With r²SCAN, we obtain for BaMnAgP in P4/nmm, no. 129 a ΔEf of -0.70 eV/atom. Calculations on SmDyNCl3 in C2/m, no. 12 with r2SCAN+rVV10 (remark: 4f levels left out) yield an E_above_hull of 8 meV per atom and a D_calc of 5.26 g cm⁻³. Calculations on Ca3Au3Sn in C2/m, no. 12 with r²SCAN yield a ΔEf of -0.76 eV/atom. With r2SCAN50, we obtain for ordered GeS0.4Se0.6 in I4/mmm, no. 139 an average volume per atom of 22.1 A^3/atom.